DFT (r2SCAN) gives TlBa2RuO6 in No. 12 a unit-cell volume of 290.2 Å³ and a number of formula units Z of 2.
CHGNet 0.3.0 (machine-learned potential) predicts that Bi2ScAlO6 in No. 123 has a unit-cell volume of 122.0 Å³ and a number of formula units Z of 1.
r²SCAN+D3(BJ) gives ZnSe in No. 166 a unit-cell volume (hexagonal axes, 12 atoms) of 272.0 Å³.
DFT (PBEsol) predicts that Au2HgSiS3Te in Cm has a unit-cell volume (16 atoms) of 377.8 Å³ and a volume per atom of 23.61 Å³.
PET-MAD-S 1.6+D3(BJ) (machine-learned potential) predicts that SiBr4 in No. 121 has a unit-cell volume of 337.0 Å³ and a number of formula units Z of 2.
r²SCAN+rVV10 gives Li4IrH4 in No. 87 a unit-cell volume of 160.4 Å³, a number of atoms in the cell of 18 and a volume per atom of 8.910 Å³.
DFT (PBEsol) predicts that CdZn2S2Se in No. 186 has a unit-cell volume of 264.2 Å³ and a number of atoms in the cell of 12.
DFT (PBEsol) gives Sc3Ga in No. 194 a unit-cell volume (8 atoms) of 162.3 Å³.
DFT (r2SCAN) predicts that Tl3ReO5 in No. 148 has a unit-cell volume (hexagonal axes, Z = 6) of 1389 Å³ and a volume per atom of 25.73 Å³.
PBE+D3 predicts that rock-salt LiCl in Fm-3m has a unit-cell volume (Z = 4) of 127.8 Å³.
DFT (r2SCAN) predicts that Ni2Pd3Cu3 in No. 71 has a unit-cell volume (Z = 2) of 202.4 Å³.
DFT (r2SCAN) predicts that Ag2HgSnTe4 in No. 42 has a unit-cell volume (Z = 4) of 1087 Å³.
DFT (r2SCAN) gives Hf12C8Sb8Te in No. 166 a unit-cell volume (hexagonal axes) of 1789 Å³ and a number of atoms in the cell of 87.
MACE-MPA-0 (machine-learned potential) predicts that Fe5Pt3Ni2 in No. 10 has a unit-cell volume of 131.2 Å³ and a number of formula units Z of 1.
DFT (r2SCAN) predicts that Y2(CN2)3 in No. 12 has a unit-cell volume of 280.3 Å³ and a number of atoms in the cell of 22.
SevenNet-0 (machine-learned potential) gives ZrTa2C3 in No. 139 a unit-cell volume (12 atoms) of 141.8 Å³.
vdW-DF3-opt2 predicts that HfNi2As2 in No. 164 has a unit-cell volume (5 atoms) of 79.54 Å³.
r²SCAN+rVV10 gives Cr3Si11O16Se9 in P-3m1 a unit-cell volume (Z = 2) of 1372 Å³ and a volume per atom of 17.59 Å³.
DFT-LDA gives Ti2Te2P in No. 166 a unit-cell volume (hexagonal axes) of 306.5 Å³ and a number of atoms in the cell of 15.
DFT (r2SCAN) predicts that WRh in No. 51 has a unit-cell volume (4 atoms) of 58.48 Å³.
r²SCAN+SOC predicts that Pt3Sn2Pb in R32 has a unit-cell volume (hexagonal axes) of 750.7 Å³, a number of atoms in the cell of 36 and a volume per atom of 20.85 Å³.
r²SCAN+rVV10 predicts that AgBSe2 in No. 12 has a unit-cell volume (16 atoms) of 384.8 Å³.
MACE-MPA-0 (machine-learned potential) predicts that Ru in No. 194 has a unit-cell volume of 55.80 Å³ and a number of atoms in the cell of 4.
hybrid DFT (HSE06) gives Ta2CoIrSi2 in No. 115 a unit-cell volume (12 atoms) of 189.3 Å³.